First-principles data

[r²SCAN] ZnSn2F6 (P21/c): principal component of the electric field gradient at the zinc site = 1.43 ×10²¹ V/m², zinc electric field gradient (EFG) asymmetry parameter = 0.40, abs(CQ) for Zn = 4.23 MHz, Zn NQR frequency ν_NQR (highest line) = 1.23 MHz, principal component of the electric field gradient at the tin site = -23.1 ×10²¹ V/m², tin electric field gradient (EFG) asymmetry parameter = 0.13
[r²SCAN] Zr3Cu9Al2 (Immm, orthorhombic): principal component of the electric field gradient at the aluminum site = -2.08 ×10²¹ V/m², aluminum electric field gradient (EFG) asymmetry parameter = 0.40, abs(CQ) for Al = 7.37 MHz, Al NQR frequency ν_NQR (highest line) = 2.15 MHz
[r²SCAN] ScCoAl2 (Cmcm, orthorhombic): principal component of the electric field gradient at the scandium site = -4.18 ×10²¹ V/m², scandium electric field gradient (EFG) asymmetry parameter = 0.64, abs(CQ) for Sc = 22.2 MHz, Sc NQR frequency ν_NQR (highest line) = 4.56 MHz, principal component of the electric field gradient at the cobalt site = -1.48 ×10²¹ V/m², cobalt electric field gradient (EFG) asymmetry parameter = 0.74
[r2SCAN+rVV10] BaSr3Pt (Pmn2_1, orthorhombic): principal component of the electric field gradient at the barium site = -4.32 ×10²¹ V/m², barium electric field gradient (EFG) asymmetry parameter = 0.24, abs(CQ) for Ba = 24.7 MHz, Ba NQR frequency ν_NQR (highest line) = 12.4 MHz
[r²SCAN] Sc5ON4 (Immm): principal component of the electric field gradient at the oxygen site = 0.52 ×10²¹ V/m², oxygen electric field gradient (EFG) asymmetry parameter = 0.45, abs(CQ) for O = 0.320 MHz, O NQR frequency ν_NQR (highest line) = 0.092 MHz
[r2SCAN+rVV10] Pb2YUS6 (R3): principal component of the electric field gradient at the yttrium site = 1.72 ×10²¹ V/m², yttrium electric field gradient (EFG) asymmetry parameter = 0.00
[r²SCAN] SmRuGe (Pnma, orthorhombic): principal component of the electric field gradient at the ruthenium site = 7.95 ×10²¹ V/m², ruthenium electric field gradient (EFG) asymmetry parameter = 0.19, abs(CQ) for Ru = 88.5 MHz, Ru NQR frequency ν_NQR (highest line) = 26.4 MHz, principal component of the electric field gradient at the germanium site = 5.53 ×10²¹ V/m², germanium electric field gradient (EFG) asymmetry parameter = 0.69
[r²SCAN] Hf8Co2Pt (C2/m, monoclinic): principal component of the electric field gradient at the cobalt site = 3.02 ×10²¹ V/m², cobalt electric field gradient (EFG) asymmetry parameter = 0.82, abs(CQ) for Co = 30.7 MHz, Co NQR frequency ν_NQR (highest line) = 6.09 MHz
[r²SCAN] CaPaF6 (Fm-3m, cubic): principal component of the electric field gradient at the calcium site = 0.00 ×10²¹ V/m², principal component of the electric field gradient at the protactinium site = 0.00 ×10²¹ V/m², principal component of the electric field gradient at the fluorine site = 3.06 ×10²¹ V/m², fluorine electric field gradient (EFG) asymmetry parameter = 0.00
[r2SCAN+rVV10] TlZnInI4 (P2_1/m, monoclinic): principal component of the electric field gradient at the indium site = -1.88 ×10²¹ V/m², indium electric field gradient (EFG) asymmetry parameter = 0.16, abs(CQ) for In = 35.1 MHz, In NQR frequency ν_NQR (highest line) = 5.84 MHz
[r²SCAN] La4Co4Ga (C2/m): principal component of the electric field gradient at the gallium site = -6.12 ×10²¹ V/m², gallium electric field gradient (EFG) asymmetry parameter = 0.77, abs(CQ) for Ga = 25.3 MHz, Ga NQR frequency ν_NQR (highest line) = 13.8 MHz
[r²SCAN] 6R-calcium digermanide (R-3m, rhombohedral): principal component of the electric field gradient at the calcium site = -0.08 ×10²¹ V/m², calcium electric field gradient (EFG) asymmetry parameter = 0.00, abs(CQ) for Ca = 0.079 MHz, Ca NQR frequency ν_NQR (highest line) = 0.017 MHz